r2SCAN gives cubic Lu<sub>3</sub>Ga<sub>5</sub>O<sub>12</sub> (Ia-3d, #230) a strongest infrared line of 301 cm-1, a strongest infrared line's intensity of 3898 km/mol, a total infrared intensity of 13175 km/mol and a highest polar longitudinal frequency of 726 cm-1.
r2SCAN+U and HSE06 predicts that orthorhombic Mn<sub>2</sub>(BO<sub>3</sub>)F (Pnma, #62) has a strongest infrared line of 1202 cm-1, a strongest infrared line's intensity of 1441 km/mol, a total infrared intensity of 4600 km/mol and a highest polar longitudinal frequency of 1390 cm-1.